DFT results

According to r²SCAN, the tetragonal Ga3CuAs2Se2(001) surface [No. 115] (a half-occupied layer of Cu termination above Se) has a γ_surf of 0.35 J/m².